Calculated properties

When SnGeO4 in I-4m2 ((100)-plane biaxial strain: -1.5%) is calculated with PET-OMAD-S+D3(BJ) (machine-learned potential), the average volume per atom is 11.7 Å3/atom.
We ran PET-OMat-S (machine-learned potential) on VZrTi2N4 in P4/mmm and found that its average volume per atom is 10.2 Å3/atom.